Calculated properties

r2SCAN+U run on YCr3O9 (P1) finished: energy above hull = 114 meV/atom, density = 3.77 g/cm³
r2SCAN+rVV10 run on CsBaNbS4 (P21/m) finished: energy above hull = 23 meV/atom, cohesive energy = 4.86 eV/atom, density = 3.63 g/cm³
r²SCAN run on rhombohedral ordered Cs0.5K0.5GaH4 (#148) finished: energy above hull = 14 meV/atom, cohesive energy = 2.41 eV/atom, density = 2.40 g/cm³
r2SCAN+rVV10 run on CsZnCl3 (C2/m) finished: energy above hull = 12 meV/atom, cohesive energy = 3.13 eV/atom, density = 3.39 g/cm³
r²SCAN run on tetragonal Hf2IrN2 (#139) finished: energy above hull = 47 meV/atom, cohesive energy = 7.45 eV/atom, density = 15.55 g/cm³, formation energy with spin-orbit coupling = -1.559 eV/atom
r²SCAN run on monoclinic RbPdRu2O8 (#12) finished: energy above hull = 88 meV/atom, cohesive energy = 4.29 eV/atom, density = 4.55 g/cm³
r2SCAN+rVV10 run on Pb2PaBr8 (C2/m) finished: energy above hull = 77 meV/atom, cohesive energy = 3.53 eV/atom, density = 5.47 g/cm³, formation energy with spin-orbit coupling = -1.217 eV/atom
r2SCAN+rVV10 run on monoclinic YAt3 (#12) finished: energy above hull = 0.0 meV/atom, density = 6.57 g/cm³, formation energy with spin-orbit coupling = -1.180 eV/atom